Simulation summary

When the 119Sn Mössbauer spectrum of hexagonal MgSnYb (#189) is calculated with DFT-r2SCAN, the mean isomer shift against CaSnO3 or SnO2 is 1.78 mm/s.
When the 119Sn Mössbauer spectrum of tetragonal Ni3PdSn4Sr2 (#115) is calculated with DFT-r2SCAN, the mean isomer shift against CaSnO3 or SnO2 is 1.81 mm/s.
We ran DFT-r2SCAN on the 119Sn Mössbauer spectrum of tetragonal CaIn15Sn4 (#123) and found that its mean isomer shift against CaSnO3 or SnO2 is 2.83 mm/s.
We ran DFT-r2SCAN on the 119Sn Mössbauer spectrum of Ba2PdCu3Sn4 (P-4m2) and found that its mean isomer shift against CaSnO3 or SnO2 is 2.01 mm/s.